When the Ag host with N solute at T = 400 K is calculated with r2SCAN meta-GGA, the free energy change per solute atom on segregation from the bulk to grain boundaries is -0.330 eV, the most negative segregation energy is -0.578 eV and the excess volume per solute atom is 11.376 Å3.